First-principles data

tetragonal NaZnP (space group P4/nmm)
functional: r2SCAN
ω<sub>LO</sub>,max: 321 cm^-1

orthorhombic MgZnSe<sub>2</sub> (space group Pmc2<sub>1</sub>)
functional: r2SCAN and r2SCAN+rVV10
ω<sub>LO</sub>,max: 336 cm^-1

orthorhombic BaNdGaO<sub>4</sub> (space group P2<sub>1</sub>2<sub>1</sub>2<sub>1</sub>)
functional: r2SCAN
ω<sub>LO</sub>,max: 709 cm^-1

monoclinic FePO<sub>4</sub>·2H<sub>2</sub>O (space group P2<sub>1</sub>/c)
functional: r2SCAN+U and HSE06
ω<sub>LO</sub>,max: 3547 cm^-1

monoclinic CuWO<sub>3</sub>F<sub>2</sub> (space group P2<sub>1</sub>/m)
functional: PBEsol+U
ω<sub>LO</sub>,max: 1050 cm^-1

brookite TiO<sub>2</sub>
functional: r2SCAN
ω<sub>LO</sub>,max: 872 cm^-1

Li2MnF6 (space group P-3m1)
functional: r2SCAN+U and HSE06
ω<sub>LO</sub>,max: 719 cm^-1

monoclinic Sr<sub>3</sub>Si<sub>2</sub>As<sub>4</sub> (space group C2/c)
functional: r2SCAN and r2SCAN+rVV10
ω<sub>LO</sub>,max: 476 cm^-1

scheelite-type LiYbF<sub>4</sub>
functional: r2SCAN and HSE06
ω<sub>LO</sub>,max: 583 cm^-1

triclinic GaAl<sub>3</sub>O<sub>6</sub> (space group P-1)
functional: r2SCAN
ω<sub>LO</sub>,max: 911 cm^-1

orthorhombic Sn<sub>4</sub>OF<sub>6</sub> (space group P2<sub>1</sub>2<sub>1</sub>2<sub>1</sub>)
functional: r2SCAN
ω<sub>LO</sub>,max: 625 cm^-1

cubic Cs<sub>3</sub>BiO<sub>3</sub> (space group P2<sub>1</sub>3)
functional: r2SCAN and r2SCAN+rVV10
ω<sub>LO</sub>,max: 607 cm^-1

tetragonal BPSe<sub>4</sub> (space group I-4)
functional: r2SCAN
ω<sub>LO</sub>,max: 609 cm^-1

orthorhombic BaGaON (space group Pca2<sub>1</sub>)
functional: r2SCAN
ω<sub>LO</sub>,max: 747 cm^-1

monoclinic CaY<sub>2</sub>PtO<sub>6</sub> (space group P2<sub>1</sub>/c)
functional: r2SCAN
ω<sub>LO</sub>,max: 697 cm^-1

monoclinic Mg<sub>2</sub>Sn<sub>2</sub>AsP<sub>3</sub> (space group C2)
functional: r2SCAN and r2SCAN+rVV10
ω<sub>LO</sub>,max: 385 cm^-1

C8H6CdClN3O3S (space group P21)
functional: r2SCAN and r2SCAN+rVV10
ω<sub>LO</sub>,max: 3219 cm^-1